Simulation summary

BaLaNbNiO₆ (No. 1) was studied in r2SCAN+U, where its energy above the convex hull equals 30 meV/atom and its theoretical density equals 6.67 g/cm³.
C₁₃H₁₀N₂O₃ (No. 2) was studied in r2SCAN+rVV10, where its energy above the convex hull equals 314 meV/atom, its cohesive energy per atom equals 5.18 eV/atom and its theoretical density equals 1.56 g/cm³.
ScTe₄Tl₂Y (No. 10) was studied in r2SCAN+rVV10, where its energy above the convex hull equals 8 meV/atom, its cohesive energy per atom equals 4.06 eV/atom, its theoretical density equals 6.70 g/cm³ and its heat of formation with spin-orbit effects included equals -1.114 eV/atom.
Cs3NaZn2F8 (P-3m1) was studied in r²SCAN, where its energy above the convex hull equals 39 meV/atom, its cohesive energy per atom equals 3.74 eV/atom and its theoretical density equals 4.33 g/cm³.
Within r²SCAN, EuNaO₆Ti₂ (No. 31) is found to have an energy above the convex hull of 25 meV/atom, a cohesive energy per atom of 6.11 eV/atom and a theoretical density of 5.45 g/cm³.
C10H12Br6N4O (Fdd2) was studied in r2SCAN+rVV10, where its energy above the convex hull equals 218 meV/atom, its cohesive energy per atom equals 4.30 eV/atom and its theoretical density equals 2.52 g/cm³.
I₆KSbV (No. 149) was studied in r2SCAN+U+rVV10, where its energy above the convex hull equals 43 meV/atom, its theoretical density equals 4.38 g/cm³ and its heat of formation with spin-orbit effects included equals -0.746 eV/atom.
Within r2SCAN+rVV10, Sr4SbS2 (Cmcm) is found to have an energy above the convex hull of 68 meV/atom, a cohesive energy per atom of 4.21 eV/atom, a theoretical density of 3.93 g/cm³ and a heat of formation with spin-orbit effects included of -1.821 eV/atom.
Na₃Sn₂Te₆U (No. 12) was studied in r2SCAN+rVV10, where its energy above the convex hull equals 9 meV/atom, its cohesive energy per atom equals 3.41 eV/atom, its theoretical density equals 5.69 g/cm³ and its heat of formation with spin-orbit effects included equals -0.803 eV/atom.
Within r2SCAN+rVV10, Br₃NNdY (No. 12) (remark: 4f levels left out) is found to have an energy above the convex hull of 14 meV/atom and a theoretical density of 5.04 g/cm³.
Within r2SCAN+rVV10, BaBr₆LaTl (No. 163) is found to have an energy above the convex hull of 116 meV/atom, a cohesive energy per atom of 3.95 eV/atom, a theoretical density of 4.37 g/cm³ and a heat of formation with spin-orbit effects included of -1.961 eV/atom.
Within r²SCAN, Br₆Li₄Sr (No. 63) is found to have an energy above the convex hull of 17 meV/atom, a cohesive energy per atom of 3.37 eV/atom and a theoretical density of 3.78 g/cm³.